Simulation summary

Within r²SCAN+rVV10, K3Ag2Br7 (space group I4/mmm) is found to have a volume per atom of 31 Å3/atom. Within r2SCAN, CmHP4O12 (space group P-1) is found to have a principal EFG component Vzz at the H site of 2.96 ×10²¹ V/m², a ηQ(H) of 0.12, a magnitude of e²qQ/h at the H site of 0.205 MHz and a highest zero-field quadrupole resonance frequency of the H nuclei of 0.159 MHz. Within HSE06, BaVNiAs2 (space group I-4m2) (on the lattice of BaVNiP2) is found to have a mean density of states in a window of roughly ±0.2 eV centred on EF of 0.154 states/eV per atom, a spin polarisation in the vicinity of the Fermi level of 10.45 % and a highest spin magnetic moment among all atomic sites of 1.805 Bohr magnetons. tetragonal AlGaAs2(112) [zincblende (110)] deposited on chalcopyrite MgGeAs2(110) was studied in r²SCAN+rVV10 with HSE06 band edges (remark: not checked against measurements), where its valence band discontinuity ΔEv (positive if higher in AlGaAs2) equals 0.06 eV and its conduction band discontinuity ΔEc (positive if higher in AlGaAs2) equals 0.30 eV.